At the PW91 level, dicalcium nitride hydride in No. 164 shows a volume of the unit cell (4 atoms) of 65.69 Å³.